formula	symmetry	method	result
CaPd2Zn2	#69	DFT-PBEsol	conventional cell volume (Z = 4) 364.9 Å³
SrBiSb	P21/m	r2SCAN+rVV10	volume of the unit cell 196.0 Å³; number of formula units Z 2; volume per atom 32.66 Å³